Calculated properties

r2SCAN+U shifted to the HSE06 gap predicts that RuSnMnO6 [P42nm] has an ordinary-ray index of refraction at a wavelength of 589 nm of 3.45 and a c-axis refractive index at 589 nm of 3.99.

r2SCAN+rVV10 shifted to the HSE06 gap predicts that PbCs2TeSe [P21/m] has a n(589 nm) at 31° from c of 2.47, an index of refraction at 589 nm along a principal axis tilted 43° from a of 2.65 and a real part of the refractive index for E ∥ b at 589 nm of 3.20.

r2SCAN+rVV10 shifted to the HSE06 gap predicts that DyPr2K3Te6 [C2/m] has a refractive index along c* at a wavelength of 589 nm of 2.61, a real part of the refractive index for E ∥ b at 589 nm of 2.95 and a n (E ∥ a, λ = 589 nm) of 2.95.

r2SCAN+rVV10 shifted to the HSE06 gap gives C10H8Cl2CuN2 [P-1] an index of refraction at 589 nm along a principal axis tilted 30° from a of 1.61, an index of refraction at 589 nm along a principal axis tilted 5° from b of 1.99 and a n(589 nm) at 51° from c of 2.13.

r2SCAN shifted to the HSE06 gap gives WIn2O6 [P2/c] a n(589 nm) at 25° from c of 2.15, a real part of the refractive index for E ∥ b at 589 nm of 2.22 and an index of refraction at 589 nm along a principal axis tilted 18° from a of 2.26.

r2SCAN shifted to the HSE06 gap gives Ca4Th3PuN8 [R-3m] an ordinary-ray index of refraction at a wavelength of 589 nm of 2.99 and a c-axis refractive index at 589 nm of 2.68.

r2SCAN shifted to the HSE06 gap predicts that NpIn2SbO8 [Cmmm] has a n (E ∥ a, λ = 589 nm) of 2.09, a real part of the refractive index for E ∥ b at 589 nm of 1.91 and a c-axis refractive index at 589 nm of 2.13.

r2SCAN shifted to the HSE06 gap predicts that CuRb6Si2O8 [P-1] has an index of refraction at 589 nm along a principal axis tilted 39° from b of 1.58, a n(589 nm) at 48° from c of 1.59 and a n(589 nm) at 47° from c of 1.65.

r2SCAN+U shifted to the HSE06 gap gives NiMg6CaO8 [P4/mmm] an ordinary-ray index of refraction at a wavelength of 589 nm of 1.80 and a c-axis refractive index at 589 nm of 1.77.

r2SCAN shifted to the HSE06 gap gives Cs2PF8 [C2/m] a real part of the refractive index for E ∥ b at 589 nm of 1.35, an index of refraction at 589 nm along a principal axis tilted 20° from a of 1.35 and a n(589 nm) at 43° from c of 1.49.

r2SCAN+rVV10 shifted to the HSE06 gap predicts that Tl2K2RbCl5 [Immm] has a n (E ∥ a, λ = 589 nm) of 1.82, a real part of the refractive index for E ∥ b at 589 nm of 1.85 and a c-axis refractive index at 589 nm of 1.82.

r2SCAN shifted to the HSE06 gap gives PuIn2MnO8 [Cmmm] a n (E ∥ a, λ = 589 nm) of 2.69, a real part of the refractive index for E ∥ b at 589 nm of 2.50 and a c-axis refractive index at 589 nm of 3.11.